First-principles data

At the r2SCAN level, the Ca-Au-Zn compound CaAu10Zn2 (space group Fmmm, orthorhombic) shows a Fermi-level density of states g(E_F) in the presence of SOC of 0.28 per eV per atom.

According to r2SCAN, the strontium gold nitride Sr4AuN (space group I41/a, tetragonal) has a Fermi-level density of states g(E_F) in the presence of SOC of 0.40 per eV per atom.

At the r2SCAN level, the Nb-Rh-Ir-Cu compound NbRhIrCu (space group F-43m, cubic) shows a Fermi-level density of states g(E_F) in the presence of SOC of 0.19 per eV per atom and an atomisation energy per atom including spin-orbit effects of 5.87 eV per atom.

At the r2SCAN+rVV10 level, the rubidium yttrium protactinium telluride Rb2YPaTe4 (space group P2/m, monoclinic) shows a Fermi-level density of states g(E_F) in the presence of SOC of 0.33 per eV per atom.

According to r2SCAN, the Cr-Ru-Ir compound CrRuIr6 (space group P4/mmm, tetragonal) has a Fermi-level density of states g(E_F) in the presence of SOC of 0.71 per eV per atom and an atomisation energy per atom including spin-orbit effects of 6.12 eV per atom.

According to r2SCAN, the Ca-Ag-Sn compound CaAgSn3 (space group Cm, monoclinic) has a Fermi-level density of states g(E_F) in the presence of SOC of 0.27 per eV per atom.

According to r2SCAN, the Zr-Ir-Al compound Zr2IrAl3 (space group P63/mmc, hexagonal) has a Fermi-level density of states g(E_F) in the presence of SOC of 0.57 per eV per atom and an atomisation energy per atom including spin-orbit effects of 5.56 eV per atom.

At the r2SCAN level, the Rh-Pt-Zn compound Rh3Pt3Zn2 (space group Pmmm, orthorhombic) shows a Fermi-level density of states g(E_F) in the presence of SOC of 0.72 per eV per atom and an atomisation energy per atom including spin-orbit effects of 4.53 eV per atom.

At the r2SCAN level, La2Ni4AuGe3 (space group P-4m2) shows a Fermi-level density of states g(E_F) in the presence of SOC of 0.71 per eV per atom.

According to r2SCAN, La2Pt6Sb (space group C2/m) has a Fermi-level density of states g(E_F) in the presence of SOC of 0.44 per eV per atom.

According to r2SCAN, Sr4Pt3Zn (space group Pmm2) has a Fermi-level density of states g(E_F) in the presence of SOC of 0.41 per eV per atom.

At the r2SCAN level, the silver tin arsenide AgSn5As4 (space group I4/mmm, tetragonal) shows a Fermi-level density of states g(E_F) in the presence of SOC of 0.38 per eV per atom.